First-principles data

r²SCAN predicts that Sc3Rh in Pnma has a formation energy per atom of -0.55 eV atom⁻¹. GGA-PBEsol gives Li2MgZnSb2 in P-4m2 a formation energy per atom of -0.43 eV atom⁻¹. r²SCAN gives Hf4Mo in C2/m a formation energy per atom of 0.04 eV atom⁻¹. vdW-DF-C09 gives YSc4GaN6 in P-3m1 (remark: doubtful: it includes the strain energy of another functional's geometry) a formation energy per atom of -2.02 eV atom⁻¹. r²SCAN gives Sc6WBi2 in P-62m a formation energy per atom of -0.42 eV atom⁻¹. r²SCAN gives ZnAl2 in P-3m1 a formation energy per atom of 0.03 eV atom⁻¹. r²SCAN-L predicts that C40 tantalum disilicide in P6_422 has a formation energy per atom of -0.34 eV atom⁻¹. As measured, it has a formation enthalpy of -28.466 kcal/mol, or -0.41147 eV/atom (298 K). r²SCAN+rVV10 gives C2HK5N4 in P4/ncc a formation energy per atom of -0.58 eV atom⁻¹. r²SCAN+rVV10 predicts that Pb2CdBr6 in P-3 has a formation energy per atom of -1.02 eV atom⁻¹. r²SCAN-L predicts that La2IrGe in P2_1/m (remark: doubtful: it includes the strain energy of another functional's geometry) has a formation energy per atom of -0.84 eV atom⁻¹. r²SCAN predicts that BaRh4P2 in P4_2/mnm has a formation energy per atom of -0.67 eV atom⁻¹. r²SCAN gives NaInAs2O7 in C2 a formation energy per atom of -1.64 eV atom⁻¹. HSE gives ScRhGa5 in P4/mmm a formation energy per atom of -0.66 eV atom⁻¹. r²SCAN+rVV10 gives LiGeF3 in R-3 a formation energy per atom of -2.64 eV atom⁻¹. MACE-MPA-0 (machine-learned potential) predicts that InAl5As3Sb3 in P3m1 has a formation energy per atom of -0.25 eV atom⁻¹. PET-MAD-S 1.6 (machine-learned potential) gives Mg3Zn3S4Se2 in P3m1 a formation energy per atom of -1.26 eV atom⁻¹. SG4 predicts that Lu2Pt in Pnma (remark: doubtful: it includes the strain energy of another functional's geometry) has a formation energy per atom of -0.91 eV atom⁻¹. GGA-PBEsol predicts that Ag3Cd2BiO6 in C2/m has a formation energy per atom of -0.69 eV atom⁻¹. optB88-vdW predicts that MAX-phase Ti2GaN has a formation energy per atom of -1.31 eV atom⁻¹. r²SCAN+rVV10 predicts that Mg2Ga2Te2S3 in P-3m1 has a formation energy per atom of -1.03 eV atom⁻¹. SevenNet-0 (machine-learned potential) gives BeAg2GeO4 in I-4 a formation energy per atom of -1.36 eV atom⁻¹. r²SCAN predicts that Co2RuAl3 in P4/mmm has a formation energy per atom of -0.59 eV atom⁻¹. r²SCAN+rVV10 gives Zr3Sn2Se8 in C2/m a formation energy per atom of -1.15 eV atom⁻¹. r²SCAN predicts that TiCrAs in P-62m has a formation energy per atom of -0.63 eV atom⁻¹. r²SCAN+rVV10 gives CuMgMnPtSe4 in P-3m1 a formation energy per atom of -0.73 eV atom⁻¹. r²SCAN+U predicts that HfTi3O5 in P-1 has a formation energy per atom of -2.95 eV atom⁻¹. r²SCAN+SOC predicts that BaPdCuSi in R3m has a formation energy per atom of -0.51 eV atom⁻¹. r²SCAN+U predicts that HgMo(SO4)2 in R-3 has a formation energy per atom of -1.45 eV atom⁻¹. r²SCAN+rVV10 gives C8H2Br4S2 in C2/c a formation energy per atom of 0.20 eV atom⁻¹. SevenNet-0 (machine-learned potential) gives Mn4Fe2Si5Ge in Imm2 a formation energy per atom of -0.29 eV atom⁻¹. r²SCAN gives LiZrNO in P-6m2 a formation energy per atom of -2.33 eV atom⁻¹. GGA-PBEsol gives LiB7As2P6 in P-42m a formation energy per atom of -0.37 eV atom⁻¹.